DFT results

Within r2SCAN+U+rVV10, CrTlRb2Br6 (P21/c) is found to have a DOS-weighted average of E − E_VBM over occupied Cr 3d states of -2.28 eV, a Br 4p electron count per atom (filled states) of 5.5 and a DOS-weighted average of E − E_VBM over occupied Br 4p states of -1.67 eV.
GeSeS (Pmm2) was studied in r2SCAN+rVV10, where its DOS-weighted average of E − E_VBM over occupied S 3p states equals -3.61 eV.
AmKGeS4 (P21) was studied in r2SCAN+rVV10, where its DOS-weighted average of E − E_VBM over occupied Ge 4s states equals -10.17 eV, its Ge 4p electron count per atom (filled states) equals 2.2, its S 3p electron count per atom (filled states) equals 4.6 and its DOS-weighted average of E − E_VBM over occupied S 3p states equals -2.33 eV.
MgCeRbBr6 (P-31c) was studied in r2SCAN+U, where its DOS-weighted average of E − E_VBM over occupied Br 4p states equals -2.32 eV.